DFT results

r²SCAN + SOC predicts that the barium rhodium platinum antimonide Ba2RhPt4Sb3 in P-4m2 has a magnetocrystalline anisotropy constant of -0.75 MJ/m³, a MCA energy of -1.1 meV per magnetic atom and a magnetization due to electron spin of 0.06 T.

r²SCAN+rVV10 predicts that the rubidium lithium calcium bromide Rb2Li2CaBr6 in C2/m has an effective mass of electrons of 0.39 mₑ.

r2SCAN meta-GGA gives Ga3B3As4Sb2 in P3m1 a heat of formation of 0.08 eV atom⁻¹.

r²SCAN+rVV10 predicts that the cesium niobium nickel sulfide Cs2NbNiS4 in Fddd has an average Bader charge of Cs of 0.82 e, an average Bader charge of Ni of 0.52 e, an average Bader charge of Nb of 1.80 e and an average Bader charge of S of -0.99 e.

r²SCAN+rVV10 gives the rubidium thallium osmium chloride RbTlOsCl6 in C2 a principal EFG component Vzz at the Tl site of 6.46 ×10²¹ V/m² and a quadrupole asymmetry parameter for thallium of 0.48.

HSE06 hybrid DFT predicts that the magnesium chromium nitride MgCrN2 in Pna2_1 has a calculated minimum direct energy gap of 0.82 eV.

r2SCAN meta-GGA gives SrRhPtGe2 in P4/nmm a real permittivity ε′ at 633 nm of -10 and an absorptive part ε2 of the complex permittivity for 633 nm light of 19.

GAM gives the lanthanum tin lead oxide La4SnPb3O4 in I4mm (remark: doubtful) a near-Fermi-level density of states (DOS, window half-width ≈ 0.4 eV) of 0.430 states/eV per atom.

MACE-MPA-0 (machine-learned potential) gives sodium zirconate in Cmmm a min. optical phonon freq. at Γ (imag. as negative) of -138.2 cm^-1.

r2SCAN meta-GGA predicts that ordered Na1.5Li0.5ZrSe3 in C2/m has a heat of formation of -1.55 eV atom⁻¹.

r2SCAN meta-GGA predicts that the rhodium palladium arsenide RhPd3As8 in R-3 has a heat of formation of -0.38 eV atom⁻¹.

r2SCAN meta-GGA predicts that the barium strontium palladium oxide BaSrPdO3 in C2/m has an optical dielectric constant of 5.33, an ionic contribution to the dielectric constant of 9.43, a refractive index n of 2.31, a birefringence Δn of 0.360, a normal-incidence reflectance below the band gap of 0.157 and an αe of 13.8 Å³ per formula unit.

r²SCAN+rVV10 predicts that Cs2KBP2 in C2/m (remark: without LO-TO splitting) has a highest-frequency Γ mode without LO–TO splitting of 1140 cm^-1.

HSE06 hybrid DFT gives a random alloy of Cd0.257Zn0.743Te in F-43m a calculated fundamental gap including spin–orbit effects of 1.80 eV and a calculated Eg bowing factor of 0.30 eV.

r2SCAN meta-GGA gives TaVIr10 intermetallic in Imm2 a heat of formation of -0.34 eV atom⁻¹.

r²SCAN+rVV10 gives amorphous Si0.41Al0.38Ca0.21O1.6 (remark: a learned potential made the glass) a harmonic lattice specific heat CV at 500 K of 0.954 J/(g K) and a harmonic lattice specific heat CV at 600 K of 1.01 J/(g K).

r²SCAN+U+rVV10 gives the thallium iron chloride Tl5FeCl8 in F-43m a first-neighbor distance r(Fe–Cl) of 2.21 angstrom and a first-neighbor distance r(Tl–Cl) of 2.97 angstrom.

r2SCAN meta-GGA gives Cs3Ca2PuO6 in C2/m a first-neighbor distance r(Pu–O) of 2.17 angstrom, a first-neighbor distance r(Ca–O) of 2.43 angstrom and a first-neighbor distance r(Cs–O) of 3.00 angstrom.

r2SCAN meta-GGA predicts that Ba6SrMg5 intermetallic in Immm has an atomic volume of 44.5 Å3/atom.

r²SCAN+U+rVV10 predicts that the cesium mercury vanadium chloride CsHgVCl6 in C2 has an electron effective mass along a of 6.2 mₑ.

HSE06 + SOC predicts that hole carriers in zinc beryllium sulfide ZnBeS2 in I-42d has a maximum S²σ/τ at room temperature of 16 ×10¹⁰ W/(m K² s), a maximum S²σ/τ at 600 K of 49 ×10¹⁰ W/(m K² s) and a maximum S²σ/τ at 900 K of 86 ×10¹⁰ W/(m K² s).

PBEsol+DMFT predicts that MnIrCoAl intermetallic in F-43m has a calculated band gap of 0.00 eV.

r2SCAN meta-GGA gives TbInSe2 in R-3m (remark: 4f moments left out) a net magnetic moment μ of 0.00 Bohr magnetons per atom.

r2SCAN meta-GGA gives V4W3Rh intermetallic in Pmmm a real permittivity ε′ at 633 nm of -8.5 and an absorptive part ε2 of the complex permittivity for 633 nm light of 30.